DFT results

r2SCAN+rVV10 predicts that B2 I1 N3 Sr2 (space group P2_1) has a cell volume V of 335.7 Å³ and a number of atoms in the cell of 16.
DFT-PBEsol gives Au1 Bi1 Te2 (space group P3m1) a cell volume V of 141.8 Å³ and a number of atoms in the cell of 4.
DFT-PBE predicts that Be2 Dy1 Rh2 (space group P-3m1) has a cell volume V (5 atoms) of 79.60 Å³.
DFT-r2SCAN gives lanthanum yttriate (LaYO3) (space group R3) a cell volume V (hexagonal axes, 60 atoms) of 955.3 Å³.